Computed values

monoclinic HfO₂ (space group P2₁/c), fluorine-for-oxygen substitution complexed with an yttrium-for-hafnium substitution (F(O)–Y(Hf)) / HSE06 hybrid DFT / E_bind (Fermi energy at mid-gap, isolated defects minus complex) 0.52 eV / E_bind (Fermi energy at the conduction band edge, isolated defects minus complex) 0.36 eV / E_bind (neutral defects, isolated defects minus complex) 5.57 eV
A-La₂O₃, germanium-for-lanthanum substitution complexed with a germanium-for-lanthanum substitution (Ge(La)–Ge(La)) / r2SCAN meta-GGA / E_bind ((Ge(La)-Ge(La))[2+] formed from Ge(La)[1+] + Ge(La)[1+], isolated defects minus complex) -0.12 eV / E_bind ((Ge(La)-Ge(La))[0] formed from Ge(La)[1-] + Ge(La)[1+], isolated defects minus complex) 0.75 eV / E_bind ((Ge(La)-Ge(La))[2-] formed from Ge(La)[1-] + Ge(La)[1-], isolated defects minus complex) 0.24 eV